{"formula": "orthorhombic Cs₂CuMnI₂Cl₄", "sg": "No. 69", "xc": "M06-SX", "remark": "doubtful: it includes the strain energy of another functional's geometry", "excess enthalpy over a mechanical mixture of I4/mmm Cs₂CuMnCl₆ and I4/mmm Cs₂CuMnI₆ [meV per atom]": 15.12}